First-principles data

Cd6OTe5 (P3m1)
functional: r2SCAN50
computed E_g: 3.04 eV

MgY2Zn2Cd2 (P1)
functional: DFT (r2SCAN)
computed E_g: 0.00 eV

KB6 (Pm-3m)
functional: vdW-DF2
computed E_g: 0.00 eV

Ba2PbIrO6 (C2/m)
functional: hybrid DFT (HSE06)
computed E_g: 0.89 eV

Ba3FeN3 (P63/m)
functional: hybrid DFT (HSE06)
computed E_g: 0.28 eV

AgNi2F6 (P42/mnm)
functional: hybrid DFT (HSE06)
computed E_g: 2.00 eV

ZrRuAl5 (P4/mmm)
functional: DFT (r2SCAN)
computed E_g: 0.00 eV

C16H20Mo6N6O22Zn (P-1)
functional: r2SCAN+rVV10
computed E_g: 2.87 eV

Ta3In2S6 (R32)
functional: DFT (PBEsol)
computed E_g: 0.00 eV

AlO (Immm)
functional: hybrid DFT (HSE06)
computed E_g: 2.98 eV

C5H4N2O5Pb (P21/c)
functional: hybrid DFT (HSE06)
computed E_g: 4.56 eV

RbBrF6 (R-3m)
functional: r2SCAN0
computed E_g: 6.08 eV

Mg2Mn3O8 (C2/m)
functional: hybrid DFT (HSE06)
computed E_g: 3.70 eV

SrFe3Cr9O19 (P63/mmc)
functional: hybrid DFT (HSE06)
computed E_g: 1.84 eV

SnPbBe2SeTe3 (Pm)
functional: r2SCAN+rVV10
computed E_g: 0.18 eV

PtSn2 (Pnnm)
functional: hybrid DFT (HSE06)
computed E_g: 0.00 eV